DFT results

Tl2PbThSe4 (P2/m) by r2SCAN + spin-orbit coupling => SOC-induced valence-band spin splitting 0.00 meV, spin-splitting coefficient αVB 0.00 eV Å, spin-orbit-induced spin splitting in the conduction band 0.00 meV, CB spin-splitting coefficient α 0.00 eV Å
MgInBr3 (Pnma) by r2SCAN + spin-orbit coupling => SOC-induced valence-band spin splitting 0.00 meV, spin-splitting coefficient αVB 0.00 eV Å, spin-orbit-induced spin splitting in the conduction band 0.00 meV, CB spin-splitting coefficient α 0.00 eV Å